With DFT-HSE06, we obtain for pyrite-type CoSe$_2$ a theoretical energy gap for one spin direction of 1.97 eV.